{"compound": "HfMn2O6", "space_group": "P-31m", "method": "mTASK", "remark": "not the ground state", "largest local spin magnetic moment μ_spin [μ_B]": 3.117}
{"compound": "LiGaMn2O6", "space_group": "R3", "system": "alternating spin-up and spin-down (0001) planes", "method": "WC", "largest local spin magnetic moment μ_spin [μ_B]": 2.494}
{"compound": "RbMnVF6", "space_group": "P312", "method": "EV93", "largest local spin magnetic moment μ_spin [μ_B]": 4.573}
{"compound": "Sc5MnBi3", "space_group": "P63/mcm", "method": "PBE", "largest local spin magnetic moment μ_spin [μ_B]": 1.740}
{"compound": "UCu2P2O10", "space_group": "C2/m", "method": "PBEsol", "largest local spin magnetic moment μ_spin [μ_B]": 0.611}
{"compound": "Ba2SrMn2O8", "space_group": "R-3m", "method": "LDA", "largest local spin magnetic moment μ_spin [μ_B]": 1.546}
{"compound": "neptunium tetrabromide", "space_group": "I41/amd", "system": "biaxially strained by +2.25% in the (100) plane, cell otherwise fixed", "method": "r2SCAN", "largest local spin magnetic moment μ_spin [μ_B]": 3.102, "energy relative to the unstrained structure [meV atom⁻¹]": 6.565, "mean biaxial stress (tension positive) [GPa]": 1.371}
{"compound": "HgMn3Se3Te", "space_group": "P3m1", "system": "ferromagnetic", "method": "LDA", "largest local spin magnetic moment μ_spin [μ_B]": 4.836}
{"compound": "PtPd2Ni5", "space_group": "Pmm2", "system": "neutral Ni vacancy (site 4 of 5), 32-atom cell", "method": "r2SCAN+rVV10", "largest local spin magnetic moment μ_spin [μ_B]": 0.976}
{"compound": "CuSiSO2", "space_group": "Pmc21", "system": "at 1 GPa", "method": "r2SCAN+D3(BJ)", "remark": "doubtful: the k-mesh, or the interpolation on it, may be too coarse", "largest local spin magnetic moment μ_spin [μ_B]": 0.272}
{"compound": "Ba2ZnReO6", "space_group": "Fm-3m", "method": "r2SCAN", "largest local spin magnetic moment μ_spin [μ_B]": 0.560}
{"compound": "CrPtF6", "space_group": "P-1", "method": "HISS", "largest local spin magnetic moment μ_spin [μ_B]": 2.504}
{"compound": "HfTaMoS6", "space_group": "R3", "method": "mBEEF", "largest local spin magnetic moment μ_spin [μ_B]": 2.135}
{"compound": "HNiOCl", "space_group": "R3m", "system": "(010) surface, 8.1 Å film", "method": "HISS", "remark": "doubtful: the result may have an error that comes from the set-up or the analysis", "largest local spin magnetic moment μ_spin [μ_B]": 1.739}
{"compound": "MnSbTe", "space_group": "P3m1", "system": "freestanding sheet, layer count 3", "method": "HISS", "largest local spin magnetic moment μ_spin [μ_B]": 4.044}
{"compound": "Mg2CuTeO6", "space_group": "P1", "method": "optB88-vdW+U", "largest local spin magnetic moment μ_spin [μ_B]": 0.716}
{"compound": "KLa2RuO6", "space_group": "C2/m", "method": "PBEsol+SOC", "remark": "not the ground state", "largest local spin magnetic moment μ_spin [μ_B]": 1.937, "largest single-atom μ_orb (magnitude) [μ_B]": 0.033}
{"compound": "RbCrSe2", "space_group": "R-3m", "system": "up-up-down-down antiferromagnetic order", "method": "TASK", "largest local spin magnetic moment μ_spin [μ_B]": 3.110}
{"compound": "Ta2VFe3", "space_group": "R-3m", "system": "120° spin configuration", "method": "PBEsol", "largest local spin magnetic moment μ_spin [μ_B]": 0.000}
{"compound": "V2Zr2S5Se3", "space_group": "Pm", "method": "HSE06+D3(BJ)", "largest local spin magnetic moment μ_spin [μ_B]": 1.606}
{"compound": "BaFeSeO6", "space_group": "C2", "system": "parallel spin alignment", "method": "PBEsol", "largest local spin magnetic moment μ_spin [μ_B]": 1.668}
{"compound": "Pb4MnSe2Te3", "space_group": "I4mm", "system": "-2.4% biaxial strain parallel to (001)", "method": "PBEsol", "remark": "not the ground state", "largest local spin magnetic moment μ_spin [μ_B]": 4.345, "energy relative to the unstrained structure [meV atom⁻¹]": 13.83, "mean biaxial stress (tension positive) [GPa]": -3.203}
{"compound": "CsGdSeS", "space_group": "P2/c", "system": "(2,2) superlattice", "method": "HSE12s", "largest local spin magnetic moment μ_spin [μ_B]": 7.039}
{"compound": "CdIn15Se16", "space_group": "P3m1", "method": "HSE06+D3(BJ)", "remark": "doubtful", "largest local spin magnetic moment μ_spin [μ_B]": 0.065}